First-principles data

RhCoAs (Pnma, No. 62) | GGA-PBE | cell volume V (12 atoms) 158.0 Å³
Bi5Ir2O12 (C2/m, No. 12) | r²SCAN+rVV10 | cell volume 543.0 Å³ | number of formula units Z 2
Ba12Ga3AlTe2O24 (Pm, No. 6) | r²SCAN+rVV10 | unit cell volume 647.6 Å³ | number of formula units Z 1 | volume per atom 15.42 Å³
VSi (P213, No. 198) | r²SCAN | volume of the conventional unit cell (8 atoms) 104.7 Å³ | volume per atom 13.09 Å³
NaLiNbBr6 (P-31c) | r²SCAN+rVV10 | unit cell volume 496.1 Å³ | number of atoms in the cell 18 | volume per atom 27.56 Å³
CoNi2Al2 (Imm2, No. 44) | GGA-PBE | unit cell volume (10 atoms) 120.4 Å³
SrLa2C6 (R-3m) | r²SCAN | volume of the conventional unit cell (hexagonal axes) 1384 Å³ | number of atoms in the cell 81 | volume per atom 17.09 Å³
SnGeHfO6 (P312) | LAK | unit cell volume (Z = 1) 101.8 Å³